{"compound": "EuPdCdHg", "space_group": "F4̄3m", "method": "PBEsol", "cell volume V (Z = 4) [Å³]": 344.6}